DFT results

* Ir2O7V [No. 9]: r2SCAN+rVV10 density ρ 8.76 g/cc, formation energy with respect to competing phases 25 meV/atom, cohesive energy of the solid 5.46 eV per atom, density of states at the Fermi energy 0.31 per eV per atom